{"formula": "Cu2SnS3", "sg": "Cc", "xc": "PBEsol", "cell volume V (24 atoms) [Å³]": 471.5}
{"formula": "In3Ga2AlSb6", "sg": "C222", "xc": "PBEsol", "cell volume V (Z = 2) [Å³]": 758.9}
{"formula": "cubic TiRhCoZn", "sg": "F-43m", "xc": "r²SCAN+rVV10", "cell volume V (16 atoms) [Å³]": 204.6}
{"formula": "tetragonal Au2HgZn2", "sg": "I4/mmm", "xc": "r²SCAN+rVV10", "cell volume V (10 atoms) [Å³]": 169.2}
{"formula": "triclinic AgZn3InTe5", "sg": "P1", "xc": "PBEsol", "cell volume V [Å³]": 596.5, "number of formula units Z": 2, "volume per atom [Å³]": 29.82}
{"formula": "trigonal YAuTe2", "sg": "P-3m1", "xc": "r2SCAN", "cell volume V (4 atoms) [Å³]": 113.0}
{"formula": "YNi3ZnB", "sg": "P6/mmm", "xc": "r2SCAN", "cell volume V (12 atoms) [Å³]": 152.5, "volume per atom [Å³]": 12.71}
{"formula": "monoclinic Au8Pb2Sb", "sg": "C2/m", "xc": "PBEsol", "cell volume V [Å³]": 450.6, "number of atoms in the cell": 22}
{"formula": "trigonal AuPd2In", "sg": "P3m1", "xc": "r2SCAN", "cell volume V [Å³]": 69.56, "number of formula units Z": 1}
{"formula": "orthorhombic Ba4Zn4SiGePb2", "sg": "Imm2", "xc": "HISS", "cell volume V (24 atoms) [Å³]": 724.5, "volume per atom [Å³]": 30.19}
{"formula": "hexagonal YNiAl", "sg": "P-62m", "xc": "r²SCAN+rVV10", "cell volume V [Å³]": 161.1, "number of formula units Z": 3}
{"formula": "orthorhombic Sr2La2O5", "sg": "Cmcm", "xc": "r2SCAN", "cell volume V (Z = 4) [Å³]": 629.6, "volume per atom [Å³]": 17.49}
{"formula": "tetragonal YLu5Ru4Ni2", "sg": "I4/mmm", "xc": "PBEsol", "cell volume V (24 atoms) [Å³]": 425.8}
{"formula": "rhombohedral Co3Zn2Ge2", "sg": "R-3m", "xc": "r2SCAN", "cell volume V (hexagonal axes, Z = 3) [Å³]": 265.2}
{"formula": "rhombohedral YGaB2O6", "sg": "R-3", "xc": "MACE-MPA-0+D3(BJ) (machine-learned potential)", "cell volume V (hexagonal axes) [Å³]": 308.3, "number of atoms in the cell": 30, "volume per atom [Å³]": 10.28}
{"formula": "RbBaIrH6", "sg": "F-43m", "xc": "r2SCAN", "cell volume V (36 atoms) [Å³]": 543.2}